1. Al₃Cu₂RhSc₂Zr [Amm2]: PBEsol cell volume 297.4 Å³, number of formula units Z 2
2. PbGeSi₆ [Cm]: LDA unit-cell volume 345.2 Å³, number of formula units Z 2, volume per atom 21.57 Å³
3. BiPdSe [P213]: r2SCAN+rVV10 cell volume V (12 atoms) 269.9 Å³
4. Ga₂Ti₆O [Fm3̄m]: r²SCAN conventional cell volume 529.6 Å³, number of formula units Z 4
5. K3WO3F3 [R3]: r²SCAN cell volume (hexagonal axes) 512.7 Å³, number of atoms in the cell 30
6. barium pernitride [C2/c]: r²SCAN conventional cell volume (Z = 4) 221.0 Å³
7. InGaAl2B2Sb6 [Cm]: PET-OMat-S (machine-learned potential) unit cell volume (24 atoms) 650.8 Å³
8. Fe₃CrAs₃ [C2/m]: r2SCAN+rVV10 conventional cell volume (28 atoms) 426.7 Å³